Simulation summary

Crystal & Symmetry & Functional & Result \\
\hline
monoclinic Ca$_2$AlRuO$_6$ & C2/m & DFT (r2SCAN) & unsigned quadrupole coupling constant (QCC) of Al 0.490 MHz; highest Al NQR frequency 0.145 MHz; V$_{zz}$ at the Ru nucleus 0.62 ×10²¹ V/m²; asymmetry parameter of the electric field gradient at Ru 0.92; unsigned quadrupole coupling constant (QCC) of Ru 6.91 MHz; highest Ru NQR frequency 1.85 MHz \\
orthorhombic Cs$_2$HfSeS$_2$ & Cmcm & r²SCAN+rVV10 & unsigned quadrupole coupling constant (QCC) of S 0.468 MHz; highest S NQR frequency 0.234 MHz \\
Hf3TaMn3Fe5 & P3m1 & DFT (r2SCAN) & unsigned quadrupole coupling constant (QCC) of Mn 19.3 MHz; highest Mn NQR frequency 5.78 MHz \\
tetragonal MnPdAl$_2$ & P4/mmm & DFT (r2SCAN) & unsigned quadrupole coupling constant (QCC) of Pd 83.9 MHz; highest Pd NQR frequency 25.2 MHz; V$_{zz}$ at the Al nucleus -0.56 ×10²¹ V/m²; asymmetry parameter of the electric field gradient at Al 0.94; unsigned quadrupole coupling constant (QCC) of Al 1.98 MHz; highest Al NQR frequency 0.529 MHz \\
tetragonal LaPd$_4$Cu$_2$ & I4/mmm & DFT (r2SCAN) & unsigned quadrupole coupling constant (QCC) of Pd 170 MHz; highest Pd NQR frequency 50.3 MHz; V$_{zz}$ at the Cu nucleus -0.20 ×10²¹ V/m²; asymmetry parameter of the electric field gradient at Cu 0.01; unsigned quadrupole coupling constant (QCC) of Cu 1.06 MHz; highest Cu NQR frequency 0.532 MHz \\
tetragonal NiCu$_4$Zn$_4$ & I4/mmm & DFT (r2SCAN) & unsigned quadrupole coupling constant (QCC) of Cu 10.6 MHz; highest Cu NQR frequency 5.53 MHz; V$_{zz}$ at the Zn nucleus -0.78 ×10²¹ V/m²; asymmetry parameter of the electric field gradient at Zn 0.19; unsigned quadrupole coupling constant (QCC) of Zn 2.31 MHz; highest Zn NQR frequency 0.688 MHz \\
CrFe14Zn & Cmmm & DFT (r2SCAN) & unsigned quadrupole coupling constant (QCC) of Zn 7.05 MHz; highest Zn NQR frequency 2.10 MHz \\
C4H4CuN2O4Re & P21/c & r²SCAN+rVV10 & unsigned quadrupole coupling constant (QCC) of Re 327 MHz; highest Re NQR frequency 90.3 MHz \\
monoclinic TiVSe$_4$ & P2/m & r²SCAN+rVV10 & unsigned quadrupole coupling constant (QCC) of V 4.01 MHz; highest V NQR frequency 0.845 MHz \\
orthorhombic NbS (niobium(II) sulfide) & Pnma & DFT (r2SCAN) & unsigned quadrupole coupling constant (QCC) of S 1.98 MHz; highest S NQR frequency 0.993 MHz \\
hexagonal Zr$_3$Rh$_2$PdZn$_3$ & P$\bar{6}$2m & DFT (r2SCAN) & unsigned quadrupole coupling constant (QCC) of Zn 4.70 MHz; highest Zn NQR frequency 1.26 MHz \\
CoRh2InB & P4/mmm & DFT (r2SCAN) & unsigned quadrupole coupling constant (QCC) of B 0.111 MHz; highest B NQR frequency 0.061 MHz \\
tetragonal CrGeRuO$_6$ & P4$_2$nm & r²SCAN+U & unsigned quadrupole coupling constant (QCC) of Ge 12.5 MHz; highest Ge NQR frequency 2.03 MHz; V$_{zz}$ at the Ru nucleus 2.97 ×10²¹ V/m²; asymmetry parameter of the electric field gradient at Ru 0.87; unsigned quadrupole coupling constant (QCC) of Ru 33.0 MHz; highest Ru NQR frequency 8.92 MHz \\
orthorhombic Ti$_2$Au$_8$Al & Immm & DFT (r2SCAN) & unsigned quadrupole coupling constant (QCC) of Al 11.9 MHz; highest Al NQR frequency 3.52 MHz \\
trigonal MgTiPd$_2$Al$_2$ & P$\bar{3}$m1 & DFT (r2SCAN) & unsigned quadrupole coupling constant (QCC) of Ti 12.9 MHz; highest Ti NQR frequency 2.75 MHz; V$_{zz}$ at the Pd nucleus 8.69 ×10²¹ V/m²; asymmetry parameter of the electric field gradient at Pd 0.00; unsigned quadrupole coupling constant (QCC) of Pd 139 MHz; highest Pd NQR frequency 41.6 MHz \\
triclinic Li$_2$ThSnCl$_8$ & P$\bar{1}$ & r²SCAN+rVV10 & unsigned quadrupole coupling constant (QCC) of Th 1915 MHz; highest Th NQR frequency 572 MHz; V$_{zz}$ at the Sn nucleus -9.37 ×10²¹ V/m²; asymmetry parameter of the electric field gradient at Sn 0.74 \\
RbCuZrTe3 & P21/m & r²SCAN+rVV10 & unsigned quadrupole coupling constant (QCC) of Cu 10.1 MHz; highest Cu NQR frequency 5.07 MHz; V$_{zz}$ at the Zr nucleus -3.45 ×10²¹ V/m²; asymmetry parameter of the electric field gradient at Zr 0.02; unsigned quadrupole coupling constant (QCC) of Zr 14.7 MHz; highest Zr NQR frequency 4.40 MHz \\
monoclinic MnTaS$_4$ & P2/m & r²SCAN+rVV10 & unsigned quadrupole coupling constant (QCC) of Ta 1142 MHz; highest Ta NQR frequency 226 MHz \\
tetragonal Sc$_5$Ga$_2$Sb & I4/mcm & DFT (r2SCAN) & unsigned quadrupole coupling constant (QCC) of Sb 34.4 MHz; highest Sb NQR frequency 10.3 MHz \\
tetragonal LaAu$_5$In & P4/nmm & DFT (r2SCAN) & unsigned quadrupole coupling constant (QCC) of In 116 MHz; highest In NQR frequency 19.3 MHz \\
hexagonal ScMn$_6$AlGe$_5$ & P$\bar{6}$m2 & DFT (r2SCAN) & unsigned quadrupole coupling constant (QCC) of Mn 43.9 MHz; highest Mn NQR frequency 12.6 MHz; V$_{zz}$ at the Al nucleus -5.25 ×10²¹ V/m²; asymmetry parameter of the electric field gradient at Al 0.00; unsigned quadrupole coupling constant (QCC) of Al 18.6 MHz; highest Al NQR frequency 5.58 MHz \\
triclinic CsSbH$_2$Br$_8$ & P$\bar{1}$ & r²SCAN+rVV10 & unsigned quadrupole coupling constant (QCC) of Sb 31.2 MHz; highest Sb NQR frequency 8.91 MHz; V$_{zz}$ at the H nucleus 1.51 ×10²¹ V/m²; asymmetry parameter of the electric field gradient at H 0.02; unsigned quadrupole coupling constant (QCC) of H 0.105 MHz; highest H NQR frequency 0.079 MHz \\
hexagonal HfN (hafnium(III) nitride) & P6$_3$/mmc & DFT (r2SCAN) & unsigned quadrupole coupling constant (QCC) of N 0.859 MHz; highest N NQR frequency 0.644 MHz \\
Sc5Ge2Bi & I4/mcm & DFT (r2SCAN) & unsigned quadrupole coupling constant (QCC) of Bi 34.0 MHz; highest Bi NQR frequency 5.66 MHz \\
triclinic NiSnOS & P$\bar{1}$ & DFT (r2SCAN) & unsigned quadrupole coupling constant (QCC) of S 8.78 MHz; highest S NQR frequency 4.59 MHz \\
Zr2MoGa & P4/mmm & DFT (r2SCAN) & unsigned quadrupole coupling constant (QCC) of Mo 3.81 MHz; highest Mo NQR frequency 1.14 MHz; V$_{zz}$ at the Ga nucleus -3.27 ×10²¹ V/m²; asymmetry parameter of the electric field gradient at Ga 0.00; unsigned quadrupole coupling constant (QCC) of Ga 13.5 MHz; highest Ga NQR frequency 6.76 MHz \\
BaMgPd2In4 & Amm2 & DFT (r2SCAN) & unsigned quadrupole coupling constant (QCC) of Mg 6.91 MHz; highest Mg NQR frequency 1.94 MHz \\
C9H7BrCuN3O2 & P-1 & r²SCAN+rVV10 & unsigned quadrupole coupling constant (QCC) of Br 109 MHz; highest Br NQR frequency 60.4 MHz \\
tetragonal CePd2Ge2 & I4/mmm & DFT (r2SCAN) & unsigned quadrupole coupling constant (QCC) of Ge 27.1 MHz; highest Ge NQR frequency 4.52 MHz \\
Y2AgAl & P4/mmm & DFT (r2SCAN) & unsigned quadrupole coupling constant (QCC) of Al 6.37 MHz; highest Al NQR frequency 1.91 MHz \\
orthorhombic SrCaAl$_4$O$_8$ & Imm2 & DFT (r2SCAN) & unsigned quadrupole coupling constant (QCC) of Ca 2.43 MHz; highest Ca NQR frequency 0.497 MHz; V$_{zz}$ at the Al nucleus -0.78 ×10²¹ V/m²; asymmetry parameter of the electric field gradient at Al 0.61; unsigned quadrupole coupling constant (QCC) of Al 2.75 MHz; highest Al NQR frequency 0.776 MHz \\
tetragonal Ba$_2$GaAl$_7$ & P$\bar{4}$m2 & DFT (r2SCAN) & unsigned quadrupole coupling constant (QCC) of Ga 27.1 MHz; highest Ga NQR frequency 13.5 MHz \\